First-principles data

| Crystal | Symmetry | Theory | Remark | Result |
|---|---|---|---|---|
| Li2Y14SnSi15 | Pmm2 | r2SCAN meta-GGA | - | modulus of elasticity 139 GPa |
| amorphous C78H22 at 1.973 g/cm³ | - | r2SCAN+rVV10 | a learned potential made the glass | modulus of elasticity 168.463 GPa; average coordination number 3.148; average nearest-neighbor bond length 1.435 Å; formation energy relative to the pure elements 0.341 eV atom⁻¹; pressure (p) 3.777 GPa |
| non-crystalline B:H (44 at.% H, 1.771 g/cc) | - | r2SCAN+rVV10 | a learned potential made the glass | modulus of elasticity 143.294 GPa; average coordination number 6.262; average nearest-neighbor bond length 1.763 Å; formation energy relative to the pure elements 0.060 eV atom⁻¹; pressure (p) 14.094 GPa |
| Zn₄CuBa₄Cs₂Ge₄Si₂₅ | I4̄ | r2SCAN meta-GGA | - | modulus of elasticity 126 GPa |
| AlGeSe | R-3m | r2SCAN+rVV10 | - | modulus of elasticity 56 GPa |